First-principles data

Within r²SCAN, Na3O5Re in P3_121, #152 is found to have a ΔE(VB1–VB2) of 0.00 eV.
Within r²SCAN+rVV10, C12H16S2 in Pc, #7 is found to have a ΔE(VB1–VB2) of 0.02 eV.